r2SCAN+rVV10 gives C14H14N4O6 in #2 an E_f of -0.39 eV atom⁻¹.